Computed values

According to PBEsol, harmonic, CoNi2Be5 (P4/mmm) has a ratio of the lowest phonon gap's upper edge to its lower (1 if there is no gap) by PBEsol of 1.34, a zero-point energy by PBEsol of 71.6 meV per atom, a vibrational entropy at 298 K by PBEsol of 127.2 J/(mol K) and a harmonic heat capacity at 298 K by PBEsol of 148.0 J/(mol K).
At the PBEsol, harmonic level, KBaAlF₆ (F4̄3m, #216) shows a ratio of the lowest phonon gap's upper edge to its lower (1 if there is no gap) by PBEsol of 1.39, a zero-point energy by PBEsol of 48.9 meV per atom and a vibrational entropy at 298 K by PBEsol of 251.1 J/(mol K).
At the PBEsol, harmonic level, Ca₂BN₂Cl (R3̄m, #166) shows a ratio of the lowest phonon gap's upper edge to its lower (1 if there is no gap) by PBEsol of 1.37, a zero-point energy by PBEsol of 72.8 meV per atom and a vibrational entropy at 298 K by PBEsol of 133.8 J/(mol K).
According to PBEsol, harmonic, Y₂Au₂Sn (P4₂/mnm, #136) has a ratio of the lowest phonon gap's upper edge to its lower (1 if there is no gap) by PBEsol of 1, a zero-point energy by PBEsol of 19.4 meV per atom and a vibrational entropy at 298 K by PBEsol of 224.0 J/(mol K).
According to PBEsol, harmonic, Co₂H (Pn3̄m, #224) (element: H) has a ratio of the lowest phonon gap's upper edge to its lower (1 if there is no gap) by PBEsol of 4.22, a zero-point energy by PBEsol of 114.7 meV per atom, a vibrational entropy at 298 K by PBEsol of 68.1 J/(mol K), a harmonic heat capacity at 298 K by PBEsol of 48.3 J/(mol K), a mean frequency of H's vibrations by PBEsol of 1514 cm⁻¹ and a root-mean-square displacement of H along one axis at 298 K by PBEsol of 0.137 Å.
At the PBEsol, harmonic level, O3-NaScO₂ shows a ratio of the lowest phonon gap's upper edge to its lower (1 if there is no gap) by PBEsol of 1, a zero-point energy by PBEsol of 60.3 meV per atom, a vibrational entropy at 298 K by PBEsol of 74.4 J/(mol K) and a harmonic heat capacity at 298 K by PBEsol of 80.4 J/(mol K).
According to PBEsol, harmonic, Y₃ScO₆ (R3̄, #148) has a ratio of the lowest phonon gap's upper edge to its lower (1 if there is no gap) by PBEsol of 1, a zero-point energy by PBEsol of 61.4 meV per atom, a vibrational entropy at 298 K by PBEsol of 191 J/(mol K) and a harmonic heat capacity at 298 K by PBEsol of 199 J/(mol K).
At the PBEsol, harmonic level, TiFeSb (P4/nmm) (element: Fe) shows a ratio of the lowest phonon gap's upper edge to its lower (1 if there is no gap) by PBEsol of 1, a zero-point energy by PBEsol of 33.8 meV per atom, a vibrational entropy at 298 K by PBEsol of 93.3 J/(mol K), a harmonic heat capacity at 298 K by PBEsol of 69.9 J/(mol K), a mean frequency of Fe's vibrations by PBEsol of 204 cm⁻¹ and a root-mean-square displacement of Fe along one axis at 298 K by PBEsol of 0.073 Å.
At the PBEsol, harmonic level, NaSmNiO4 (I4mm) shows a ratio of the lowest phonon gap's upper edge to its lower (1 if there is no gap) by PBEsol of 1.15, a zero-point energy by PBEsol of 58.2 meV per atom and a vibrational entropy at 298 K by PBEsol of 151.2 J/(mol K).
According to PBEsol, harmonic, Hf₂TaGe₂ (P4/mbm, #127) (element: Ge) has a ratio of the lowest phonon gap's upper edge to its lower (1 if there is no gap) by PBEsol of 1.25, a zero-point energy by PBEsol of 30.3 meV per atom, a vibrational entropy at 298 K by PBEsol of 168.5 J/(mol K), a mean frequency of Ge's vibrations by PBEsol of 212 cm⁻¹, a mean force constant of Ge by PBEsol of 204 N/m and a root-mean-square displacement of Ge along one axis at 0 K by PBEsol of 0.0349 Å.
At the PBEsol, harmonic level, Ta2N3 (P-4m2) shows a ratio of the lowest phonon gap's upper edge to its lower (1 if there is no gap) by PBEsol of 1.58, a zero-point energy by PBEsol of 77.7 meV per atom and a vibrational entropy at 298 K by PBEsol of 83.0 J/(mol K).
At the PBEsol, harmonic level, AlP₂ (Pa3̄, #205) shows a ratio of the lowest phonon gap's upper edge to its lower (1 if there is no gap) by PBEsol of 1.3, a zero-point energy by PBEsol of 47.1 meV per atom and a vibrational entropy at 298 K by PBEsol of 73.2 J/(mol K).
According to PBEsol, harmonic, NaLuO₂ (R3̄m, #166) (element: Na) has a ratio of the lowest phonon gap's upper edge to its lower (1 if there is no gap) by PBEsol of 1, a zero-point energy by PBEsol of 51.3 meV per atom, a vibrational entropy at 298 K by PBEsol of 94.4 J/(mol K), a mean frequency of Na's vibrations by PBEsol of 191 cm⁻¹, a mean force constant of Na by PBEsol of 53 N/m and a root-mean-square displacement of Na along one axis at 0 K by PBEsol of 0.0643 Å.
According to PBEsol, harmonic, ordered Na₀.₂₅Li₀.₇₅F (R3̄m, #166) has a ratio of the lowest phonon gap's upper edge to its lower (1 if there is no gap) by PBEsol of 1, a zero-point energy by PBEsol of 53.0 meV per atom, a vibrational entropy at 298 K by PBEsol of 41.4 J/(mol K) and a harmonic heat capacity at 298 K by PBEsol of 42.2 J/(mol K).
According to PBEsol, harmonic, ε-zirconium dihydride (ZrH2) (I4/mmm, #139) has a ratio of the lowest phonon gap's upper edge to its lower (1 if there is no gap) by PBEsol of 3.96, a zero-point energy by PBEsol of 157.9 meV per atom, a vibrational entropy at 298 K by PBEsol of 33.9 J/(mol K) and a harmonic heat capacity at 298 K by PBEsol of 28.8 J/(mol K). Experiment gives it a standard entropy of 35 J/(mol K) (single crystal, 298 K) and a heat capacity of 31 J/(mol K) (single crystal, 298 K).
At the PBEsol, harmonic level, AlB2 (P6/mmm) shows a ratio of the lowest phonon gap's upper edge to its lower (1 if there is no gap) by PBEsol of 1, a zero-point energy by PBEsol of 93.4 meV per atom, a vibrational entropy at 298 K by PBEsol of 36.3 J/(mol K) and a harmonic heat capacity at 298 K by PBEsol of 47.7 J/(mol K). In the lab, it shows a standard entropy of 34.73 J/(mol K) (298.15 K) and a heat capacity of 43.64 J/(mol K) (298.15 K).
At the PBEsol, harmonic level, ScNiAl₅ (P4/mmm, #123) shows a ratio of the lowest phonon gap's upper edge to its lower (1 if there is no gap) by PBEsol of 1, a zero-point energy by PBEsol of 45.9 meV per atom and a vibrational entropy at 298 K by PBEsol of 165.2 J/(mol K).
At the PBEsol, harmonic level, RbAgSe (P6₃/mmc, #194) (element: Ag) shows a ratio of the lowest phonon gap's upper edge to its lower (1 if there is no gap) by PBEsol of 1.36, a zero-point energy by PBEsol of 17.2 meV per atom, a vibrational entropy at 298 K by PBEsol of 144.6 J/(mol K), a mean frequency of Ag's vibrations by PBEsol of 87 cm⁻¹, a mean force constant of Ag by PBEsol of 59 N/m and a root-mean-square displacement of Ag along one axis at 0 K by PBEsol of 0.0476 Å.
At the PBEsol, harmonic level, Tl₂AgCuS₂ (Pccm, #49) (element: Cu) shows a ratio of the lowest phonon gap's upper edge to its lower (1 if there is no gap) by PBEsol of 1, a zero-point energy by PBEsol of 19.0 meV per atom, a vibrational entropy at 298 K by PBEsol of 300.0 J/(mol K), a mean frequency of Cu's vibrations by PBEsol of 80 cm⁻¹ and a mean force constant of Cu by PBEsol of 32 N/m.
According to PBEsol, harmonic, Pb₂Th₅O₁₂ (C2/m, #12) has a ratio of the lowest phonon gap's upper edge to its lower (1 if there is no gap) by PBEsol of 1.02, a zero-point energy by PBEsol of 52.2 meV per atom and a vibrational entropy at 298 K by PBEsol of 467 J/(mol K).
At the PBEsol, harmonic level, NaOs₂P₂ (I4/mmm, #139) (element: Os) shows a ratio of the lowest phonon gap's upper edge to its lower (1 if there is no gap) by PBEsol of 1.21, a zero-point energy by PBEsol of 44.0 meV per atom, a vibrational entropy at 298 K by PBEsol of 135.0 J/(mol K), a harmonic heat capacity at 298 K by PBEsol of 110.0 J/(mol K), a mean frequency of Os's vibrations by PBEsol of 143 cm⁻¹ and a root-mean-square displacement of Os along one axis at 298 K by PBEsol of 0.062 Å.
According to PBEsol, harmonic, lithium orthoborate (Li₃BO₃) (P6₃/m, #176) has a ratio of the lowest phonon gap's upper edge to its lower (1 if there is no gap) by PBEsol of 1.02, a zero-point energy by PBEsol of 94.7 meV per atom and a vibrational entropy at 298 K by PBEsol of 92.4 J/(mol K).
According to PBEsol, harmonic, UNpSe₅ (P4₂mc, #105) has a ratio of the lowest phonon gap's upper edge to its lower (1 if there is no gap) by PBEsol of 1, a zero-point energy by PBEsol of 23.8 meV per atom and a vibrational entropy at 298 K by PBEsol of 275.8 J/(mol K).
According to PBEsol, harmonic, LaAcBr₆ (P6̄, #174) has a ratio of the lowest phonon gap's upper edge to its lower (1 if there is no gap) by PBEsol of 1, a zero-point energy by PBEsol of 19.0 meV per atom and a vibrational entropy at 298 K by PBEsol of 356.8 J/(mol K).
According to PBEsol, harmonic, NaInSnTe₄ (I4̄, #82) (element: In) has a ratio of the lowest phonon gap's upper edge to its lower (1 if there is no gap) by PBEsol of 1.18, a zero-point energy by PBEsol of 19.1 meV per atom, a vibrational entropy at 298 K by PBEsol of 340.2 J/(mol K), a harmonic heat capacity at 298 K by PBEsol of 170.1 J/(mol K), a mean frequency of In's vibrations by PBEsol of 107 cm⁻¹ and a root-mean-square displacement of In along one axis at 298 K by PBEsol of 0.195 Å.
According to PBEsol, harmonic, lanthanum lutetium oxide (LaLuO₃) (R3c, #161) has a ratio of the lowest phonon gap's upper edge to its lower (1 if there is no gap) by PBEsol of 1.03, a zero-point energy by PBEsol of 51.0 meV per atom and a vibrational entropy at 298 K by PBEsol of 125.5 J/(mol K).
At the PBEsol, harmonic level, CaScTcH₆ (F4̄3m, #216) (element: Sc) shows a ratio of the lowest phonon gap's upper edge to its lower (1 if there is no gap) by PBEsol of 1.24, a zero-point energy by PBEsol of 136.3 meV per atom, a vibrational entropy at 298 K by PBEsol of 112.5 J/(mol K), a harmonic heat capacity at 298 K by PBEsol of 117.0 J/(mol K), a mean frequency of Sc's vibrations by PBEsol of 181 cm⁻¹ and a root-mean-square displacement of Sc along one axis at 298 K by PBEsol of 0.086 Å.
At the PBEsol, harmonic level, ScPd₂Ge₂ (I4/mmm, #139) (element: Ge) shows a ratio of the lowest phonon gap's upper edge to its lower (1 if there is no gap) by PBEsol of 1.26, a zero-point energy by PBEsol of 28.1 meV per atom, a vibrational entropy at 298 K by PBEsol of 184.0 J/(mol K), a mean frequency of Ge's vibrations by PBEsol of 182 cm⁻¹, a mean force constant of Ge by PBEsol of 168 N/m and a root-mean-square displacement of Ge along one axis at 0 K by PBEsol of 0.0427 Å.
At the PBEsol, harmonic level, Ba₄Bi₂O (I4mm, #107) (element: Ba) shows a ratio of the lowest phonon gap's upper edge to its lower (1 if there is no gap) by PBEsol of 1.23, a zero-point energy by PBEsol of 17.6 meV per atom, a vibrational entropy at 298 K by PBEsol of 346.5 J/(mol K), a mean frequency of Ba's vibrations by PBEsol of 75 cm⁻¹, a mean force constant of Ba by PBEsol of 53 N/m and a root-mean-square displacement of Ba along one axis at 0 K by PBEsol of 0.0438 Å.
According to PBEsol, harmonic, Tl₂MgSnTe₄ (I4̄2m, #121) (element: Tl) has a ratio of the lowest phonon gap's upper edge to its lower (1 if there is no gap) by PBEsol of 1.09, a zero-point energy by PBEsol of 17.0 meV per atom, a vibrational entropy at 298 K by PBEsol of 416.8 J/(mol K), a harmonic heat capacity at 298 K by PBEsol of 195.2 J/(mol K), a mean frequency of Tl's vibrations by PBEsol of 38 cm⁻¹ and a root-mean-square displacement of Tl along one axis at 298 K by PBEsol of 0.195 Å.
According to PBEsol, harmonic, TbMnN₂ (P4/mmm, #123) has a ratio of the lowest phonon gap's upper edge to its lower (1 if there is no gap) by PBEsol of 1, a zero-point energy by PBEsol of 63.4 meV per atom and a vibrational entropy at 298 K by PBEsol of 85.2 J/(mol K).
At the PBEsol, harmonic level, NaTlI₂ (I4/mcm, #140) (element: Tl) shows a ratio of the lowest phonon gap's upper edge to its lower (1 if there is no gap) by PBEsol of 1.47, a zero-point energy by PBEsol of 12.5 meV per atom, a vibrational entropy at 298 K by PBEsol of 234.0 J/(mol K), a harmonic heat capacity at 298 K by PBEsol of 98.4 J/(mol K) and a mean frequency of Tl's vibrations by PBEsol of 33 cm⁻¹.